Calculated properties

Crystal  Space group  Case  Theory  Remark  Result
CsKLiCl3  #63  -  hybrid DFT (HSE06)  -  calculated Eg 6.53 eV
Mn2Rh9Pd  #123  -  DFT (r2SCAN)  metallic, and in good metals electrons carry most of the heat  bulk-to-shear modulus ratio 1.94; longitudinal sound velocity 5.78 km s⁻¹; speed of sound (transverse waves) 3.20 km s⁻¹; mean sound velocity vm 3.56 km s⁻¹; Debye temperature θD 442 K; lower limit of lattice thermal conductivity 1.2 W/mK
ferroelectric orthorhombic ZrO2(100) grown on cubic BeSe(100), coincidence cell 2  -  -  r2SCAN+rVV10  -  work of separation W_sep 2.15 J/m2; shortest interfacial contact distance 1.61 Å; interface dipole barrier -0.897 eV
Zr4InGeC2  #187  -  DFT (r2SCAN)  metallic, and in good metals electrons carry most of the heat  bulk-to-shear modulus ratio 1.51; longitudinal sound velocity 6.16 km s⁻¹; speed of sound (transverse waves) 3.65 km s⁻¹; mean sound velocity vm 4.04 km s⁻¹; Debye temperature θD 463 K; lower limit of lattice thermal conductivity 1.1 W/mK
MnNb3Se6(0001) slab  #182  -  r2SCAN+rVV10  -  workfunction 4.04 eV
BaNiSi  P4/nmm  -  DFT (r2SCAN)  -  electronic density of states near the Fermi level (within about 0.4 eV) 0.696 states/eV per atom
Sr3Ga3Ge2SbO14  P321  +1.5% biaxial strain in the (0001) plane  DFT (r2SCAN)  -  lattice strain perpendicular to the (0001) planes -1.138 %
Sc5ZrPd4  #123  -  DFT (r2SCAN)  -  reflectance (λ = 450 nm) 37 %; reflectance (λ = 550 nm) 50 %; reflectance (λ = 633 nm) 60 %; reflectance (λ = 650 nm) 61 %
Ba3Ca3As4P2  P-62m  -  r2SCAN+rVV10  -  density of states effective mass for electrons 0.85 m0; effective DOS Nc (T = 300 K) 2e+19 cm^-3; splitting between the lowest and second-lowest conduction bands 0.00 eV; hole effective mass 0.72 m0; hole DOS mass mdh 1.1 m0; effective density of states in the valence band at 300 K 3.1e+19 cm^-3
C4H2N5O6Rb  #7  -  r2SCAN+rVV10 and r2SCAN  -  single-crystal elastic constant C44 7.9 GPa; single-crystal elastic constant C55 10.3 GPa; single-crystal elastic constant C66 20.9 GPa; single-crystal elastic constant C15 4.3 GPa; single-crystal elastic constant C25 3.3 GPa; single-crystal elastic constant C35 8.8 GPa
Ru2B3  #194  isolated Si solute atom  DFT (r2SCAN)  it replaces B; with a chemical potential of -0.36 eV for the replaced atom  enthalpy of solution from the pure element 0.62 eV
Pd6AgAu  C2/m  -  DFT (r2SCAN)  metallic, and in good metals electrons carry most of the heat  bulk-to-shear modulus ratio 3.58; longitudinal sound velocity 4.28 km s⁻¹; speed of sound (transverse waves) 1.93 km s⁻¹; mean sound velocity vm 2.18 km s⁻¹; Debye temperature θD 260 K; lower limit of lattice thermal conductivity 0.73 W/mK
PdTi3S6  P-31c  -  DFT (r2SCAN)  -  shear modulus of elasticity 36.2 GPa; Young's modulus 92.6 GPa; Poisson's ratio 0.28; D_calc 4.06 g/cm³; bulk modulus of elasticity 68.7 GPa; universal anisotropy index (5G_V/GR + KV/KR − 6) 1.4
SrCu2Ga3  #63  -  DFT (r2SCAN)  -  single-crystal elastic constant C11 125 GPa; single-crystal elastic constant C12 47.3 GPa; single-crystal elastic constant C13 41.6 GPa; single-crystal elastic constant C22 135 GPa; single-crystal elastic constant C23 63.4 GPa; single-crystal elastic constant C33 149 GPa
Y4Zr3O12  #2  aluminum dopant on a zirconium site (Al_Zr), Wyck. 1a, frac. coords. 0 0 0  r2SCAN with HSE06 band edges  further charges may be stable  spectral width of the emission at T = 300 K (e⁻ capture, initial q = 0) 0.72 eV
Mg15Si  #187  -  AM05  -  electronic density of states near the Fermi level (within about 0.4 eV) 0.404 states/eV per atom